First-principles data

compound & symmetry & method & result \\
\hline
SrMg2Pt2 & I4/mmm & DFT-r2SCAN & electrons per atom (filled shells, Pt 5d) 9.5; band centre from the Fermi level (filled shells, Pt 5d) -3.07 eV \\
ScMoGa & Imma & DFT-r2SCAN & electrons per atom (filled shells, Ga 4p) 2.4; band centre from the Fermi level (filled shells, Ga 4p) -3.01 eV \\